First-principles data

* SrPaUS6 [P-31c]: r2SCAN+rVV10 cell volume (18 atoms) 506.5 Å³
* lithium zinc thiophosphate [I-4]: PBEsol unit cell volume 291.2 Å³, number of atoms in the cell 14
* AgAlTe2 [I-42d]: LDA cell volume 465.8 Å³, number of formula units Z 4
* Ba7CaW8N24 [P1]: HSE06 cell volume 658.4 Å³, number of formula units Z 1
* Ge2Si3 [R3m]: Tersoff (force field) unit cell volume (hexagonal axes) 630.6 Å³, number of formula units Z 6
* TaPd7 [Fm-3m]: OFR2 volume of the unit cell (Z = 4) 474.1 Å³, volume per atom 14.82 Å³
* Zn4HgS4Te [Cm]: PBEsol conventional cell volume (20 atoms) 435.8 Å³, volume per atom 21.79 Å³
* SrLa2P [R3m]: r2SCAN+rVV10 unit cell volume (hexagonal axes, Z = 3) 467.5 Å³, volume per atom 38.96 Å³